Calculated properties

crystal	space group	theory	result
K2Lu4TaNbO12	Cm	HSE06	frequency of the highest optical mode at Γ in the computed cell 827.0 cm^-1; energy of mixing ΔE_mix (reference states: KLu2NbO6 and KLu2TaO6, both in space group C2/m) 0.016 meV per atom
ordered Zn0.5Cd0.5Se0.25Te0.75	Amm2, No. 38	MACE-MPA-0+D3(BJ) (machine-learned potential)	frequency of the highest optical mode at Γ in the computed cell 183.8 cm^-1